First-principles data

[B3LYP] MoF5 (molybdenum fluoride) (C2/m) (remark: it relaxed far from the starting structure): cell volume V (48 atoms) = 1519 Å³
[rSCAN] InAl2NP2 (P3m1): cell volume V = 111.3 Å³, number of atoms in the cell = 6
[HSE06 hybrid DFT] KNbTeO6 (Ima2): cell volume = 542.9 Å³, number of atoms in the cell = 36
[DFT-LDA] Ru5Si3 (ruthenium silicide) (Pbam): unit cell volume (Z = 2) = 201.5 Å³
[r2SCAN meta-GGA] cubic SrTiO3 (Pm-3m): unit cell volume (Z = 1) = 59.80 Å³
[PET-OMat-S (machine-learned potential)] chalcopyrite CuGaTe2 (I-42d): conventional cell volume = 451.2 Å³, number of formula units Z = 4
[r2SCAN meta-GGA] Sc2AlN3 (scandium aluminum nitride) (C2/m): volume of the unit cell (Z = 4) = 250.0 Å³
[MACE-MPA-0 (machine-learned potential)] HfSiC2 (P3m1): unit cell volume (12 atoms) = 159.4 Å³
[r2SCAN meta-GGA] ScSiSe (P4/nmm): cell volume V = 113.0 Å³, number of atoms in the cell = 6
[r2SCAN meta-GGA] Pt-Ni compound PtNi (P213): cell volume V = 108.4 Å³, number of formula units Z = 4, volume per atom = 13.55 Å³
[DFT (PBEsol)] BaSr2Ge3O9 (P4/mmm): volume of the conventional unit cell (Z = 1) = 170.2 Å³, volume per atom = 11.34 Å³
[r2SCAN meta-GGA] Nb-W compound Nb5W2 (R-3m): volume of the unit cell (hexagonal axes) = 363.4 Å³, number of formula units Z = 3
[MS-B86bl] tetragonal ZrO2: cell volume (6 atoms) = 69.32 Å³
[r2SCAN meta-GGA] In4AlN5 (indium aluminum nitride) (R3m): unit-cell volume (hexagonal axes) = 436.3 Å³, number of formula units Z = 3
[PET-OMAD-S (machine-learned potential)] Ga3AlPBi3 (Pmm2): cell volume V = 227.0 Å³, number of atoms in the cell = 8, volume per atom = 28.38 Å³
[r2SCAN meta-GGA] Co2ZnSi (cobalt zinc silicide) (Fm-3m): unit cell volume (16 atoms) = 173.1 Å³
[GAM] Cu2Ag2TiTe4 (copper silver titanium telluride) (C2): volume of the unit cell = 533.0 Å³, number of atoms in the cell = 18
[PBE+D3] CsBaI3 (Pm-3m): unit-cell volume (5 atoms) = 295.4 Å³, volume per atom = 59.09 Å³
[vdW-DF] La-Au compound LaAu (Cmcm): conventional cell volume = 233.8 Å³, number of atoms in the cell = 8
[r2SCAN meta-GGA] Ru-Zn compound RuZn6 (Fm-3m): unit cell volume (Z = 4) = 416.6 Å³
[PET-MAD-S 1.6 (machine-learned potential)] Ti4C2AsSe (P-6m2): volume of the conventional unit cell (Z = 1) = 107.0 Å³
[SevenNet-0 (machine-learned potential)] Pb2Cd2SeTe3 (Pm): unit cell volume = 283.6 Å³, number of formula units Z = 1
[r2SCAN meta-GGA] Mn-Ir compound Mn3Ir (P63/mmc): conventional cell volume = 113.0 Å³, number of formula units Z = 2, volume per atom = 14.13 Å³
[r2SCAN meta-GGA] Zn4Se3S (R3m): cell volume V (hexagonal axes) = 526.3 Å³, number of formula units Z = 3